Computed values

[PBEsol+DMFT] ZrTi4Co (P4/mmm): Sommerfeld constant = 17.544 mJ/(mol K²)
[GGA-PBEsol] RuB (P-6m2): lowest optical phonon frequency at Γ (imaginary shown as negative) = 556.5 cm⁻¹, mean coefficient of linear thermal expansion at T = 300 K = 4.866 ×10⁻⁶ K⁻¹, linear thermal expansion coefficient perpendicular to the c axis at 300 K = 4.911 ×10⁻⁶ K⁻¹, linear expansion coefficient α∥c at 300 K = 4.774 ×10⁻⁶ K⁻¹, Grüneisen coefficient at a temperature of 300 K = 1.569, isobaric heat capacity at 300 K = 37.14 J/(mol K)
[r²SCAN] Ba2NdNbO6 (C2/m): Cv (T = 50 K) = 59 J/(mol K), Cv (T = 100 K) = 118 J/(mol K), Cv (T = 200 K) = 182 J/(mol K), Cv (T = 298 K) = 211 J/(mol K), Cv (T = 600 K) = 238 J/(mol K), Cv (T = 1000 K) = 245 J/(mol K)
[PBEsol+DMFT] RhPt4Al5 (P4/mmm), at the lattice parameters of RhNi4Al5: Sommerfeld constant = 8.78 mJ/(mol K²)